Simulation summary

crystal & space group & system & experiment & theory & remark & result \\
\hline
CaBe$_2$Ge$_2$ & I4/mmm & nonmagnetic calculation & CaBe2Ge2 (CaBe2Ge2 type, P4/nmm): density 4.21 g/cm³ (X-ray diffraction) & r²SCAN & - & calculated density 4.22 g/cc; E$_{coh}$ 3.78 eV atom⁻¹; density of states at the Fermi level 0.199 per eV per atom \\
Cd2BeO3 & Cmc21 & F on O's site, site 8b at 0.14 0.19 0.55, in the growth that favours it most & - & r2SCAN with HSE06 band edges & further charges may be stable & formation energy in the +1 charge state with the Fermi level at the valence band maximum -2.02 eV; formation energy in the 0 charge state with the Fermi level at the valence band maximum 0.09 eV \\
RbK2CeCl6 & P21/c & - & - & r2SCAN+U & - & Rb 4p electron count per atom (filled states) 6.0; Rb 4p-band center vs. VBM (occupied states) -10.42 eV; K 3p electron count per atom (filled states) 6.0; K 3p-band center vs. VBM (occupied states) -13.36 eV; Ce 5d electron count per atom (filled states) 1.6; Ce 4f electron count per atom (filled states) 1.2 \\
FrTl$_2$Cl$_3$(1 0 0) slab & I4/mmm & 9.4 Å thin film & - & HSE & - & E$_{vac}$ − E$_{CBM}$ 1.6 eV \\